- L12 HfAl3 in Pm-3m: PET-OMAD, quasi-harmonic to first order, at constant pressure (on a structure that the potential relaxed and DFT didn't) molar heat capacity C$_p$ at 300 K using a machine-learning force field 96.0 J/(mol K)